Calculated properties

At the r2SCAN level, CaGeSeO₆ (P3̄1c, no. 163) shows an energy above hull of 83 meV/atom, a cohesive energy of 4.57 eV/atom and a density of 4.58 g/cm³.
According to r2SCAN+U+rVV10, V₂O₂IBr (Pmm2, no. 25) has an energy above hull of 43 meV/atom, a density of 4.88 g/cm³ and a formation energy with spin-orbit coupling of -1.723 eV/atom.
At the r2SCAN+U level, KCrV2O7 (P2/c) shows an energy above hull of 2 meV/atom and a density of 3.84 g/cm³.
According to r2SCAN+U, LiMn(SO4)F (P-1) has an energy above hull of 9 meV/atom and a density of 3.09 g/cm³.
According to r2SCAN+U, CdPu₄O₁₂ (C2/m, no. 12) has an energy above hull of 167 meV/atom and a density of 7.66 g/cm³.
According to r2SCAN+rVV10, Cs₃Eu₂Cl₉ (P3̄m1, no. 164) has an energy above hull of 32 meV/atom, a cohesive energy of 3.73 eV/atom and a density of 3.73 g/cm³.
At the r2SCAN level, KIO4 (I41/a) shows an energy above hull of 78 meV/atom, a cohesive energy of 3.00 eV/atom, a density of 3.71 g/cm³ and a formation energy with spin-orbit coupling of -0.742 eV/atom. In experiments on KIO4 (I41/a), the density is 3.62 g/cm³ and the formation enthalpy is -467.23 kJ/mol (298 K).
At the r2SCAN+rVV10 level, C₁₅H₁₀N₄O₂ (P1̄, no. 2) shows an energy above hull of 254 meV/atom, a cohesive energy of 5.36 eV/atom and a density of 1.54 g/cm³.